Simulation summary

Within r2SCAN+U, Ba2MnTcO6 [Fm-3m, cubic] is found to have a ρ of 6.40 g cm⁻³, an energy relative to the most stable decomposition products of 27 meV per atom and a total DOS at the Fermi energy of 0.37 per eV per atom.